When NO$_{2}$ (P$\bar{1}$) is calculated with r²SCAN+rVV10, the computed smallest direct gap is 2.992 eV.

When PbLuCuSe$_{3}$ (Cmcm) is calculated with r²SCAN, the EFG V$_{zz}$ (Pb) is -8.40 ×10²¹ V/m², the lead electric field gradient (EFG) asymmetry parameter is 0.66, the EFG V$_{zz}$ (Lu) is 2.63 ×10²¹ V/m², the lutetium electric field gradient (EFG) asymmetry parameter is 0.53, the Lu NQCC (absolute value) is 222 MHz and the frequency of the uppermost Lu NQR line is 46.2 MHz.

When NaNbON (Pbcm) is calculated with r²SCAN, the ΔH$_{f}$ is -1.7 eV atom⁻¹.

When amorphous Al$_{0.65}$Zr$_{0.27}$Hf$_{0.08}$O$_{0.752}$N$_{0.615}$ is calculated with r²SCAN+rVV10 (remark: a learned potential made the glass), the mass density ρ$_{m}$ is 4.506 g/cm3, the Young's modulus E is 168 GPa, the cation coordination number (mean) is 4.71, the avg. bond length is 1.973 Å and the energy of formation ΔE$_{f}$ is -2.46 eV atom⁻¹.

We ran r²SCAN+rVV10 and r²SCAN on MgGaAlSe$_{4}$ (I$\bar{4}$) and found that its electron–LO-phonon coupling constant α$_{e}$ is 0.579, its electron polaron stabilization energy is 21 meV, its e⁻ polaron eff. mass is 0.27 m_0, its Fröhlich polaron coupling constant for holes is 1.23, its stabilisation energy of the hole polaron is 46 meV and its mean energy of the longitudinal polar phonons is 37 meV.

When Mg$_{5}$Ir$_{3}$O$_{12}$ (P$\bar{6}$2m) is calculated with r²SCAN, the mass per unit volume is 7.13 g/cm3, the ΔE vs. competing phases is 151 meV/atom, the cohesive energy is 4.99 eV atom⁻¹ and the density of states at the Fermi level is 0.17 per eV per atom.

We ran r²SCAN+rVV10 on LaYCu2Bi4 (P4mm) and found that its R(450 nm) is 55 %, its R(550 nm) is 52 %, its R(633 nm) is 52 % and its R(650 nm) is 52 %.

We ran r²SCAN on La$_{2}$Pd$_{3}$InAl$_{4}$ (P$\bar{4}$m2) and found that its Re ε$_{r}$ at 633 nm wavelength is -2.5 and its imaginary part of the relative permittivity at 633 nm is 15.

When Sc$_{3}$ZrO (P4/mmm) is calculated with r²SCAN, the shear modulus of elasticity is 37.4 GPa, the elastic modulus is 97.8 GPa, the Poisson's coefficient ν is 0.31, the mass per unit volume is 4.26 g/cm3, the K is 81.9 GPa and the A$_{U}$ is 4.1.

When Ni$_{2}$PtSi$_{4}$ (R$\bar{3}$m) is calculated with r²SCAN, the vibrational Helmholtz energy A$_{vib}$ at 50 K is 46 meV/atom, the vibrational Helmholtz energy A$_{vib}$ at 100 K is 44 meV/atom, the vibrational Helmholtz energy A$_{vib}$ at 200 K is 31 meV/atom, the vibrational Helmholtz energy A$_{vib}$ at 298 K is 9 meV/atom, the vibrational Helmholtz energy A$_{vib}$ at 600 K is -98 meV/atom and the vibrational Helmholtz energy A$_{vib}$ at 1000 K is -298 meV/atom.

When PdH2S4O14 (P21/c) is calculated with r²SCAN+rVV10, the root-mean-square displacement of palladium atoms along a at 298 K is 0.113 Å, the square root of the b-axis mean-square displacement of Pd at 298 K is 0.104 Å, the r.m.s. amplitude of thermal vibration of Pd along the c-axis at T = 298 K is 0.108 Å, the root-mean-square displacement of hydrogen atoms along a at 298 K is 0.148 Å, the square root of the b-axis mean-square displacement of H at 298 K is 0.184 Å and the r.m.s. amplitude of thermal vibration of H along the c-axis at T = 298 K is 0.205 Å.

When La8As3Te4S (R-3m) is calculated with r²SCAN+rVV10, the mean energy of the filled sulfur 3p states measured from the Fermi level is -4.57 eV.